Calculated properties

Calculations on F2Ra2Te (I4/mmm, no. 139) with DFT (r2SCAN) yield a r2SCAN E_g w/o SOC of 2.94 eV.

Calculations on N vacancy in amorphous AlN (mean over sites, Fermi level at the valence band's top, against N2 molecules) with hybrid DFT (HSE06) (remark: this method failed its lab check in oxides; a learned potential made the glass; the carrier often lies away from the defect) yield a formation energy for q = -1 of 6.77 eV.